DFT results

Mg2Cd3Te5 in I-4m2, +2.4% uniaxial strain along [100], other dimensions held
functional: DFT-PBEsol
remark: doubtful
static dielectric constant: 10.3

CeSi3N5 in P212121
functional: DFT-r2SCAN
magnetic moment: 0.11 μB/atom

K3HSe2O8 (tripotassium hydrogen diselenate) in C2/c, (001) facet, terminated by a half-occupied layer of K over K and 2 O, from the bulk band edges
functional: DFT-HSE06
surface ionization energy: 7.11 eV

BaAgAmSe3 in Cmcm
functional: DFT-HSE06
computed least direct gap: 1.09 eV

CrAs in Pnma
functional: HSE06+D3
elastic constant C33: 160 GPa
elastic constant C44: 116 GPa
elastic constant C66: 54.1 GPa

tetragonal PbTiO3 in P4mm, +2% biaxial strain in the (110) plane
functional: DFT-PBEsol
lowest optical phonon at the zone centre (negative if imaginary): 87.52 cm⁻¹
lattice thermal conductivity across the c axis at 300 K: 4.980 W/(m K)
experimental value: unstrained PbTiO3 (P4mm): thermal conductivity 2 W/(m K) (single crystal)

Sr2MgFeO6 in Fm-3m
functional: r2SCAN+U
absorption of a small sphere in water (400 to 700 nm): 16 μm²/μm³
absorption of a small sphere in water (700 to 1350 nm): 5.5 μm²/μm³

Sc4GeSe3 in I4/mmm
functional: DFT-r2SCAN
shear modulus: 55.7 GPa
Young's modulus: 137 GPa
Poisson ratio: 0.23
density: 4.95 g/cm³
hydrostatic bulk modulus: 85.2 GPa
universal anisotropy index: 0.58

CaY2SnO6 in R3, +4.5% biaxial strain in the (10-10) plane, other dimensions held
functional: DFT-PBEsol
lowest optical phonon at the zone centre (negative if imaginary): 120.6 cm⁻¹

Fe2Ni3Ir5 in C2/m
functional: DFT-r2SCAN
sizes of spin moments (with spin-orbit coupling, Fe): 3.17 μB

Nb3AlN2 in P63/mmc, (0001) in-plane biaxial strain of -1%
functional: DFT-HSE06
computed band gap: 0.00 eV

MgCl2(0001) on top of PbS(111)
functional: r2SCAN+rVV10
work of separation: 0.129 J/m²
shortest distance across: 3.45 Å
interface dipole: -0.150 eV